{"compound": "monoclinic ZrSiO4", "space_group": "P2", "method": "SevenNet-0 (machine-learned potential)", "conventional cell volume [Å³]": 316.7, "number of atoms in the cell": 18, "volume per atom [Å³]": 17.59}
{"compound": "monoclinic RuHg6Ag16NaSi8O32", "space_group": "C2", "method": "r2SCAN", "conventional cell volume [Å³]": 1812, "number of formula units Z": 2, "volume per atom [Å³]": 14.16}
{"compound": "Y2V2O7", "space_group": "Fd-3m", "method": "r²SCAN+U", "conventional cell volume [Å³]": 1001, "number of formula units Z": 8}
{"compound": "tetragonal Ti2SrBaO6", "space_group": "P4/mmm", "method": "AM05", "conventional cell volume [Å³]": 122.6, "number of atoms in the cell": 10, "volume per atom [Å³]": 12.26}
{"compound": "trigonal Ge11Si", "space_group": "P3m1", "method": "GFN1-xTB (tight binding)", "conventional cell volume (12 atoms) [Å³]": 290.0}
{"compound": "cubic AlInCu", "space_group": "F-43m", "method": "PBE", "conventional cell volume [Å³]": 226.5, "number of formula units Z": 4}
{"compound": "Ag2GaSn", "space_group": "P4/mmm", "method": "MACE-MPA-0 (machine-learned potential)", "conventional cell volume [Å³]": 81.61, "number of formula units Z": 1, "volume per atom [Å³]": 20.40}
{"compound": "cubic Cu4RhTa", "space_group": "F-43m", "method": "PBEsol", "conventional cell volume (24 atoms) [Å³]": 298.7, "volume per atom [Å³]": 12.45}